Computed values

Formula  Space group  System  Functional  Remark  Result
Ti10VCr  P-62m, No. 189  1/1 superlattice  PBEsol  -  formation energy 0.11 eV per atom
B2 TiPt  -  -  r²SCAN  elastically unstable  density 12.8 g/cm³
CeSi2  I41/amd, No. 141  -  r²SCAN  -  plasma frequency 4.40 eV; rms Fermi velocity 4.71 ×10⁵ m/s; resistivity times mean free path 13.2 ×10⁻¹⁶ Ω m²; lowest plasma frequency 4.31 eV; highest plasma frequency 4.57 eV; resistivity times mean free path along best axis 12.4 ×10⁻¹⁶ Ω m²
Hf4CP2N  P-3m1, No. 164  -  r²SCAN  -  quadrupole coupling size (N) 0.161 MHz; highest NQR line (N) 0.121 MHz
LaCu4  I4/mmm, No. 139  -  r²SCAN  -  resistivity times mean free path along worst axis 11.5 ×10⁻¹⁶ Ω m²
CdAlSbTe  R3m  Si on Al's site  r2SCAN+rVV10 with HSE06 band edges  -  emission width at 300 K (hole capture at charge 0) 0.22 eV
CoPtZn2  Fm-3m, No. 225  -  r²SCAN  -  sizes of spin moments (with spin-orbit coupling, Co) 1.62 μB
NaBa3PdO6  R-3c, No. 167  -  r²SCAN  -  log moment slope with log volume 0.11; hydrostatic bulk modulus 90.3 GPa